Y6Ge3SeS2 in C2/m; r²SCAN; reflectance (450 nm) 33 %; reflectance (550 nm) 33 %; reflectance (633 nm) 37 %; reflectance (650 nm) 38 %
Mg$_5$Cu$_6$Al in Immm; r²SCAN; reflectance (450 nm) 80 %; reflectance (550 nm) 78 %; reflectance (633 nm) 67 %; reflectance (650 nm) 66 %
TaNiB in Pnma; r²SCAN; reflectance (450 nm) 47 %; reflectance (550 nm) 54 %; reflectance (633 nm) 56 %; reflectance (650 nm) 57 %
H$_2$ICl$_2$ in C2/c; r2SCAN+rVV10; reflectance (450 nm) 10 %; reflectance (550 nm) 6 %; reflectance (633 nm) 10 %; reflectance (650 nm) 19 %
CaPt2As2 in P4/nmm; r²SCAN; reflectance (450 nm) 38 %; reflectance (550 nm) 45 %; reflectance (633 nm) 58 %; reflectance (650 nm) 61 %
Ca$_4$YPt$_5$ in P4/mmm; r²SCAN; reflectance (450 nm) 57 %; reflectance (550 nm) 68 %; reflectance (633 nm) 74 %; reflectance (650 nm) 75 %
Ba$_2$Pt$_5$Si$_4$ in C2/m; r²SCAN; reflectance (450 nm) 39 %; reflectance (550 nm) 42 %; reflectance (633 nm) 45 %; reflectance (650 nm) 45 %
La$_2$Cu$_4$Zn$_3$Al in P$\bar{4}$m2; r²SCAN; reflectance (450 nm) 59 %; reflectance (550 nm) 62 %; reflectance (633 nm) 70 %; reflectance (650 nm) 70 %